DFT results

When TiTaW₃ intermetallic [#8] is calculated with r²SCAN, the bandwidth of hyperbolic dispersion is 0.00 eV and the average interband ε₂ between 800 and 2500 nm is 52.
We ran r²SCAN on CaCuGa₅ intermetallic [#123] and found that its bandwidth of hyperbolic dispersion is 0.00 eV and its average interband ε₂ between 800 and 2500 nm is 47.
When Ni₂Ir intermetallic [#139] is calculated with r²SCAN, the bandwidth of hyperbolic dispersion is 0.00 eV and the average interband ε₂ between 800 and 2500 nm is 64.
When YPt₄CuAl₂ intermetallic [#166] is calculated with r²SCAN, the bandwidth of hyperbolic dispersion is 0.00 eV and the average interband ε₂ between 800 and 2500 nm is 39.
We ran r²SCAN on MgPtAl₃ intermetallic [#62] and found that its bandwidth of hyperbolic dispersion is 0.00 eV and its average interband ε₂ between 800 and 2500 nm is 58.
We ran r²SCAN on YRu₂Zn₂B (yttrium ruthenium zinc boride) [#123] and found that its bandwidth of hyperbolic dispersion is 0.00 eV and its average interband ε₂ between 800 and 2500 nm is 27.
When CaZn5Al7 [Imm2] is calculated with r²SCAN, the bandwidth of hyperbolic dispersion is 0.00 eV and the average interband ε₂ between 800 and 2500 nm is 94.
We ran r²SCAN on SrNiIn₅ intermetallic [#123] and found that its bandwidth of hyperbolic dispersion is 0.00 eV and its average interband ε₂ between 800 and 2500 nm is 47.
We ran r²SCAN on CaMg₄Rh intermetallic [#51] and found that its bandwidth of hyperbolic dispersion is 0.00 eV and its average interband ε₂ between 800 and 2500 nm is 42.
When Ag₂Ga₃Sn intermetallic [#63] is calculated with r²SCAN, the bandwidth of hyperbolic dispersion is 0.00 eV and the average interband ε₂ between 800 and 2500 nm is 90.
We ran r²SCAN on TaV₃C₂As₂ [#156] and found that its bandwidth of hyperbolic dispersion is 0.00 eV and its average interband ε₂ between 800 and 2500 nm is 40.
When La2Pt4CuGa3 [P-4m2] is calculated with r²SCAN, the bandwidth of hyperbolic dispersion is 0.00 eV and the average interband ε₂ between 800 and 2500 nm is 42.
We ran r²SCAN on Y₃Cu₄Al₂ intermetallic [#12] and found that its bandwidth of hyperbolic dispersion is 0.00 eV and its average interband ε₂ between 800 and 2500 nm is 43.
We ran r²SCAN on SrNbO₃ (strontium niobium oxide) [#140] and found that its bandwidth of hyperbolic dispersion is 0.00 eV and its average interband ε₂ between 800 and 2500 nm is 0.28.
When MgInAl intermetallic [#12] is calculated with r²SCAN, the bandwidth of hyperbolic dispersion is 0.00 eV and the average interband ε₂ between 800 and 2500 nm is 67.
When HfNbPd intermetallic [#129] is calculated with r²SCAN, the bandwidth of hyperbolic dispersion is 0.00 eV and the average interband ε₂ between 800 and 2500 nm is 42.